Ba3MnUS6 (R-3c, No. 167) | r²SCAN+rVV10 | electron density of states mass 11 m_e | effective density of conduction states at 300 K 9.6e+20 per cm³ | distance to the next conduction band of its spin 0.00 eV | hole mass 1.2 m_e | hole density of states mass 2.6 m_e | effective density of valence states at 300 K 1e+20 per cm³